DFT results

monoclinic Sr3Zn2P4 (C2/m); HSE06; volume of the unit cell (18 atoms) 413.5 Å³; volume per atom 22.97 Å³
FeOCl-type ZrNCl; r2SCAN+D3(BJ); volume of the unit cell (6 atoms) 117.9 Å³
orthorhombic LaAl3 (Cmcm); r2SCAN; volume of the unit cell 361.6 Å³; number of formula units Z 4
MnP (Pnma); PET-MAD-S 1.6 (machine-learned potential); volume of the unit cell (8 atoms) 88.96 Å³
InGa2As3 (Cm); PBE; volume of the unit cell 616.6 Å³; number of formula units Z 4
orthorhombic Sn3SiGe4 (Amm2); PBE; volume of the unit cell 448.7 Å³; number of atoms in the cell 16; volume per atom 28.05 Å³
monoclinic Pb2V3O9 (Cc); r2SCAN+U; volume of the unit cell 766.1 Å³; number of formula units Z 4
cubic PtInGa (F-43m); r2SCAN+rVV10; volume of the unit cell (12 atoms) 234.5 Å³
tetragonal KSbTe2 (I4/mcm); r2SCAN+rVV10; volume of the unit cell (Z = 4) 564.6 Å³
orthorhombic MnScTiO5 (Pnma); r2SCAN+U; volume of the unit cell (Z = 4) 388.2 Å³
rhombohedral Ba2SrP2O8 (R-3m); PBEsol; volume of the unit cell (hexagonal axes, 39 atoms) 542.2 Å³; volume per atom 13.90 Å³
rhombohedral YSc3C2 (R-3m); PBEsol; volume of the unit cell (hexagonal axes, Z = 6) 667.9 Å³